HSE06 with spin-orbit coupling where it matters, averaged at 300 K, over all directions run on ordered Sb2Se0.75S2.25 (P-1, No. 2) finished: average hole effective mass (HSE06) = 0.98 mₑ
HSE06 with spin-orbit coupling where it matters, averaged at 300 K, over all directions run on Al1 Cu1 Mg2 Se4 (I-42m, No. 121) finished: average hole effective mass (HSE06) = 1.77 mₑ
HSE06 with spin-orbit coupling where it matters, averaged at 300 K, over all directions run on Hg2VO3 (C2/m), carriers: holes finished: average hole effective mass (HSE06) = 0.42 mₑ